Computed values

r2SCAN gives an ErRh2Si2(001) slab in I4/mmm (outermost layer Si, subsurface 2 Rh) a work function Φ of 4.67 eV.
r²SCAN with HSE06 band edges predicts that O_As in InGa7As8 in F-43m (Wyckoff site 16e at 0.13, 0.13, 0.13, growth conditions giving the lowest defect formation energy) has a formation energy for E_F in the middle of the band gap of 1.65 eV.